r2SCAN predicts that Pb3TiO5 in P2_1, monoclinic has a modulus of rigidity of 22.4 GPa, an elastic modulus of 51.8 GPa, a ν of 0.15, a ρ_calc of 7.66 g/cc, a hydrostatic bulk modulus of 24.7 GPa and a universal anisotropy index A^U of 0.47. r2SCAN gives BaIn2GaSn in Imm2, orthorhombic a modulus of rigidity of 14.9 GPa, an elastic modulus of 40.0 GPa, a ν of 0.34, a ρ_calc of 6.31 g/cc, a hydrostatic bulk modulus of 42.3 GPa and a universal anisotropy index A^U of 4.5. r2SCAN predicts that Nb6WGa in Pm-3, cubic has a modulus of rigidity of 75.7 GPa, an elastic modulus of 200 GPa, a ν of 0.32, a ρ_calc of 9.66 g/cc, a hydrostatic bulk modulus of 190 GPa and a universal anisotropy index A^U of 0.22. r2SCAN gives La3Ga2Al3O12 in I4_1/acd, tetragonal a modulus of rigidity of 89 GPa and an elastic modulus of 227 GPa.